Computed values

Within DFT (r2SCAN), Li2Ag [P6/mmm] is found to have a unit cell volume of 48.80 Å³ and a number of atoms in the cell of 3.
NbCuAg [P63/mmc, #194] was studied in MACE-MPA-0 (machine-learned potential), where its volume of the conventional unit cell (Z = 2) equals 93.77 Å³.
Pd2ZrSi2 [I4/mmm, #139] was studied in MS-B86bl, where its conventional cell volume (Z = 2) equals 157.6 Å³.
Within DFT (LDA), Ta2GeSeTe [P3m1, #156] is found to have a conventional cell volume (Z = 1) of 105.5 Å³ and a volume per atom of 21.09 Å³.
ThGeSe [I4/mmm, #139] was studied in DFT (r2SCAN), where its cell volume equals 291.0 Å³ and its number of formula units Z equals 4.
Within PET-OMAD-S (machine-learned potential), ordered Si0.5Ge0.25Sn0.25 [R3m, #160] is found to have a cell volume V (hexagonal axes, 12 atoms) of 286.8 Å³.
Within DFT (PBEsol), CaPt3B2 [P6/mmm] is found to have a cell volume (6 atoms) of 82.59 Å³.
Within PET-OMAD-S (machine-learned potential), Hf3CN2 [C2/m, #12] is found to have a volume of the unit cell of 279.8 Å³ and a number of atoms in the cell of 24.